According to PBE, Ca3V6Cu2Al (space group C2/m, monoclinic) has a cell volume of 441.8 Å³ and a number of atoms in the cell of 24.